{"formula": "zinc blende magnesium telluride", "xc": "PBEsol on HSE06 bands + SOC", "directionally averaged electron mobility at 300 K [cm²/(V s)]": 435.8, "hole mobility μh at 300 K (averaged over directions) [cm²/(V s)]": 30.52}